Simulation summary

compound & symmetry & functional & cell volume (5 atoms) [Å³] \\
\hline
SrCa2P2 & P-3m1 & r2SCAN+rVV10 & 141.3 \\